Computed values

DFT-r2SCAN gives triclinic Ga₂NbO₅ [P1̄, triclinic] a cell volume V (Z = 8) of 744.3 Å³. DFT-r2SCAN predicts that orthorhombic NiIrO₄ [Cmmm, orthorhombic] has a cell volume V of 121.8 Å³ and a number of formula units Z of 2. DFT-PBEsol predicts that Mn2NiSi [I4/mmm] has a cell volume V of 174.1 Å³, a number of formula units Z of 4 and a volume per atom of 10.88 Å³. SOGGA11 predicts that rhombohedral InAl₄N₂As₃ [R3m, rhombohedral] has a cell volume V (hexagonal axes, 30 atoms) of 555.3 Å³. DFT-PBEsol gives Au6GaAlF12 [R-3m] a cell volume V (hexagonal axes) of 835.1 Å³ and a number of formula units Z of 3. SOGGA gives monoclinic AuAg₂Sn [C2/m, monoclinic] a cell volume V of 143.4 Å³ and a number of atoms in the cell of 8. PBEsol+D3 gives rhombohedral LiMgSeI [R3m, rhombohedral] a cell volume V (hexagonal axes, 12 atoms) of 328.4 Å³. DFT-r2SCAN gives tetragonal Pd₁₂AuSn₃ [P4/mmm, tetragonal] a cell volume V (Z = 1) of 255.5 Å³ and a volume per atom of 15.97 Å³. PET-OMat-S (machine-learned potential) gives tetragonal tantalum(II) oxide [P4/nmm, tetragonal] a cell volume V (4 atoms) of 46.23 Å³. PET-OMat-S (machine-learned potential) gives trigonal InAlAs₂ [P3m1, trigonal] a cell volume V of 105.7 Å³ and a number of formula units Z of 1. DFT-PBEsol gives rhombohedral ordered Cd₀.₅Hg₀.₅Se₀.₂₅Te₀.₇₅ [R3m, rhombohedral] a cell volume V (hexagonal axes, 24 atoms) of 788.4 Å³. DFT-PBE predicts that tetragonal Zr₅CrSb₉ [P4/n, tetragonal] has a cell volume V (Z = 2) of 714.6 Å³. EAM (force field) predicts that L10 PdAu [P4/mmm, tetragonal] has a cell volume V of 31.66 Å³, a number of formula units Z of 1 and a volume per atom of 15.83 Å³. r2SCAN+U predicts that orthorhombic MnPd₂F₆ [Cmmm, orthorhombic] has a cell volume V of 494.6 Å³, a number of formula units Z of 4 and a volume per atom of 13.74 Å³. DFT-PBEsol predicts that YWN3 [Pmc21] has a cell volume V (Z = 2) of 126.7 Å³. SCAN gives orthorhombic SnPbSi₂O₈ [Cmmm, orthorhombic] a cell volume V (Z = 2) of 247.1 Å³. MACE-MPA-0 (machine-learned potential) predicts that monoclinic Pt₅IrGe₂Si [Pm, monoclinic] has a cell volume V of 138.5 Å³ and a number of formula units Z of 1. DFT-PBEsol predicts that trigonal ScTi₃Bi₂P₂ [P3m1, trigonal] has a cell volume V (8 atoms) of 152.5 Å³. PET-MAD-S 1.6 (machine-learned potential) predicts that trigonal PdNi₆Cu₂Sn₃ [P3̄m1, trigonal] has a cell volume V of 159.2 Å³ and a number of atoms in the cell of 12. DFT-PBE gives rhombohedral InAlBi₂ [R3̄m, rhombohedral] a cell volume V (hexagonal axes) of 351.2 Å³ and a number of formula units Z of 3. DFT-PBEsol predicts that monoclinic Zn₃AgAl₂ [Pm, monoclinic] has a cell volume V of 92.65 Å³, a number of atoms in the cell of 6 and a volume per atom of 15.44 Å³. SevenNet-0 (machine-learned potential) predicts that orthorhombic LaRuSi₂ [Cmcm, orthorhombic] has a cell volume V (Z = 4) of 306.5 Å³ and a volume per atom of 19.15 Å³. DFT-r2SCAN predicts that RhTaO4 [Cmmm] has a cell volume V (Z = 2) of 133.8 Å³ and a volume per atom of 11.15 Å³. DFT-PBE gives cubic spinel zinc indate a cell volume V (Z = 8) of 742.3 Å³ and a volume per atom of 13.25 Å³.